Computed values

compound & symmetry & case & functional & remark & result & observed \\
\hline
TaNi$_{2}$Te$_{3}$ & P2$_{1}$/m & - & r2SCAN+rVV10 & - & states at Fermi level with spin-orbit coupling 0.38 per eV per atom & - \\
Sr$_{2}$PdZn$_{2}$ & C2/m & - & r2SCAN meta-GGA & - & field gradient Vzz (Pd) -4.67 ×10²¹ V/m²; field gradient's asymmetry (Pd) 0.52; quadrupole coupling size (Pd) 74.5 MHz; highest NQR line (Pd) 21.3 MHz & - \\
Ca$_{3}$Mn$_{2}$O$_{7}$ & Cmc2$_{1}$ & evaluated at temperature T = 300 K & r2SCAN+U & - & median free path (heat carriers) 40 nm; median speed (heat carriers) 4.4 km/s; median lifetime (heat carriers) 9.6 ps & - \\
YZrCu & C2/m & - & r2SCAN meta-GGA & - & interband ε2 (0.5 eV) 64; interband ε2 (0.75 eV) 49; interband ε2 (1 eV) 40; interband ε2 (1.25 eV) 40; interband ε2 (1.5 eV) 35; interband ε2 (2 eV) 21 & - \\
TaAlC$_{2}$ & P4/mmm & with the lattice vectors of HfAlC$_{2}$ & GGA-PBEsol & - & lowest optical phonon at the zone centre (negative if imaginary) 106.0 cm⁻¹ & - \\
MgSn & Amm2 & - & r2SCAN meta-GGA & - & mean Bader charge (Mg) 1.40 e; mean Bader charge (Sn) -1.40 e & - \\
sodium pyrosulfate & P-1 & - & r2SCAN meta-GGA & - & electronic permittivity 2.26; ionic permittivity 3.51; refractive index 1.50; birefringence 0.053; reflectance below the gap 0.040; electronic polarisability 9.84 Å³ per formula unit & - \\
ZrIrSi & Pnma & - & PBEsol + SOC & - & resistivity rise at 300 K 0.37 % per K; resistivity at 77 K 14 μΩ cm; resistivity of 8nm wire along best of three axes at 300 K 82 μΩ cm; current weighted mean free path at 300 K 2.2 nm; Drude lifetime at 300 K 7.4 fs; electronic thermal conductivity by Wiedemann Franz at 300 K 8.1 W/(m K) & - \\
MgSe$_{2}$ & Pnnm & (001) slab, top layer MgSe$_{2}$, then MgSe$_{2}$, from the bulk band edges & HSE06 hybrid DFT & - & surface ionization energy 5.85 eV & - \\
L12 TiPd$_{3}$ & Pm-3m & -3% strain applied along the [111] axis & r2SCAN meta-GGA & doubtful: the average over energy may be far from the value at the Fermi level itself, and can even change the other way & density of states within about 0.2 eV of the Fermi level 0.504 states/eV per atom; mean Fermi velocity 2.323 10⁵ m/s & - \\
Zn$_{2}$Ni$_{2}$O$_{5}$ & C2/m & - & r2SCAN+U & - & energy above competing phases 63 meV/atom; states at Fermi level 0.09 per eV per atom & - \\
PbRhF6 & R-3m & on the lattice of BaRhF6 & GGA-PBEsol & - & density of states within about 0.2 eV of the Fermi level 0.787 states/eV per atom; spin polarisation near the Fermi level -94.53 %; largest spin moment on one atom 0.655 μB & - \\
B20 MnSi & P213 & - & r2SCAN meta-GGA & - & field gradient Vzz (Mn) 0.08 ×10²¹ V/m²; field gradient's asymmetry (Mn) 0.00; quadrupole coupling size (Mn) 0.608 MHz; highest NQR line (Mn) 0.182 MHz; field gradient Vzz (Si) -3.31 ×10²¹ V/m²; field gradient's asymmetry (Si) 0.00 & - \\
NaIn2LaP2 & P-3m1 & - & HSE06 hybrid DFT & - & density of states within about 0.2 eV of the Fermi level 0.515 states/eV per atom & - \\
Cu$_{5}$Zn & P-62m & - & r2SCAN meta-GGA & - & states at the Fermi level per eV per atom of its element (Cu 3d) 0.088; states at the Fermi level per eV per atom of its element (Zn 3d) 0.008 & - \\
C$_{14}$H$_{26}$N$_{2}$O$_{10}$ & P1 & - & r2SCAN+rVV10 & - & electron mass (at 15° from [101]) 22 m_e; electron mass (at 23° from [1−10]) 49 m_e & - \\
Zn$_{3}$Se$_{2}$S & Cc & - & r2SCAN meta-GGA & - & electron density of states mass 0.15 m_e; effective density of conduction states at 300 K 1.5e+18 per cm³; distance to the next conduction band 1.07 eV; hole mass 0.73 m_e; hole density of states mass 1.4 m_e; effective density of valence states at 300 K 4.3e+19 per cm³ & - \\
manganese sulfate & Cmcm & - & r2SCAN+rVV10 & in its own antiferromagnetic order & net moment 0.00 μB/atom & - \\
NaGeTaO$_{5}$ & C2/c & (20-1) slab & r2SCAN meta-GGA & - & surface energy 1.21 J/m2 & - \\
Fe$_{5}$Ni$_{7}$ & C2/m & - & r2SCAN meta-GGA & - & net moment 1.60 μB/atom & - \\
CaCd$_{3}$ & Pm-3m & - & GGA-PBEsol & - & energy of formation -0.23 eV/atom & CaCd3 (phase not stated): formation enthalpy = -126 kJ/mol \\
TiV$_{2}$Cu & P4mm & - & r2SCAN meta-GGA & - & mean Bader basin volume (Ti) 11.6 Å³; mean Bader basin volume (V) 14.0 Å³; mean Bader basin volume (Cu) 16.8 Å³ & - \\
Cu$_{2}$In$_{2}$O$_{5}$ & Pna2$_{1}$ & - & r2SCAN meta-GGA & - & mean linear thermal expansion at 300 K 5.8 ppm/K; mean linear thermal expansion from 300 to 1000 K 7.1 ppm/K; fully quasi harmonic thermal expansion at 300 K 5.9 ppm/K; mean Gruneisen parameter at 300 K 0.89; thermal pressure at 300 K 2.5 MPa/K; zero point swelling 0.65 % of volume & - \\
KMnMo$_{2}$O$_{8}$ & P-1 & - & r2SCAN+U & - & electrons per atom (filled shells, O 2p) 4.8; band centre from the valence band top (filled shells, O 2p) -2.83 eV & - \\
Rb$_{2}$Pd$_{3}$HfS$_{6}$ & Fmmm & - & r2SCAN meta-GGA & - & volume 24.6 Å³/atom & - \\
RbEuO2 & R-3m & at 600 K & r2SCAN meta-GGA & - & lattice thermal conductivity within one 100 nm grain (a) 3.2 W/(m K); lattice thermal conductivity within one 100 nm grain (b) 3.2 W/(m K); lattice thermal conductivity within one 100 nm grain (c) 1.5 W/(m K) & - \\
ZrMoN$_{2}$ & Pnma & - & r2SCAN meta-GGA & - & elastic constant (C44) 177 GPa; elastic constant (C55) 138 GPa; elastic constant (C66) 173 GPa & - \\
Zn$_{2}$Sn$_{2}$As$_{3}$P & C2 & - & HSE06 + SOC & - & undoped Seebeck coefficient with scattering by density of states (600 K) -790 μV/K; undoped Seebeck coefficient with scattering by density of states (900 K) -521 μV/K & - \\
HT-TiPtGe & Pnma & - & r2SCAN meta-GGA & - & plasma frequency 0.89 eV; rms Fermi velocity 2.14 ×10⁵ m/s; resistivity times mean free path 140 ×10⁻¹⁶ Ω m²; lowest plasma frequency 0.78 eV; highest plasma frequency 0.97 eV; resistivity times mean free path along best axis 119 ×10⁻¹⁶ Ω m² & - \\
ScTaO4 & Pnc2 & holes & r2SCAN + SOC & - & Seebeck coefficient at 600 K (doping 1e+18 per cm³) 838 μV/K; Seebeck coefficient at 600 K (doping 1e+19 per cm³) 640 μV/K; Seebeck coefficient at 600 K (doping 1e+20 per cm³) 442 μV/K; Seebeck coefficient at 600 K (doping 1e+21 per cm³) 248 μV/K & - \\
YVGe & P4/nmm & - & MVS & - & density of states within about 0.2 eV of the Fermi level 1.125 states/eV per atom; largest spin moment on one atom 0.004 μB & - \\
PdCuAuAl & F-43m & - & r2SCAN meta-GGA & - & elastic constant (C11) 171 GPa; elastic constant (C12) 164 GPa; elastic constant (C44) 81.6 GPa & - \\